DFT results

Task: estimate the r2SCAN with HSE06 band edges result for InIr deposited on a-HfO₂ (remark: a learned potential made the glass; doubtful).
Answer: Schottky barrier height for holes 3.87 eV

Q: What does r2SCAN with HSE06 band edges give for crystalline CuIr deposited on a-HfSiO₄ (remark: a learned potential made the glass; doubtful)?
A: The Schottky barrier height for holes is 3.707 eV.

Task: estimate the r2SCAN+rVV10 with HSE06 band edges result for monoclinic Bi₂In₄S₉ (001) with a CuAu-I-type MnPt (110) overlayer (remark: this method failed a lab check: a barrier's change between two metals on one substrate).
Answer: Schottky barrier height for holes 1.94 eV

Task: estimate the r2SCAN with HSE06 band edges result for crystalline AuIr deposited on a-HfO₂ (remark: a learned potential made the glass; doubtful).
Answer: Schottky barrier height for holes 2.939 eV

Task: estimate the r2SCAN+rVV10 with HSE06 band edges result for cubic PbS (110) with a monoclinic Ta₂Se₃ (101̄) overlayer (remark: this method failed a lab check: a barrier's change between two metals on one substrate).
Answer: Schottky barrier height for holes 0.40 eV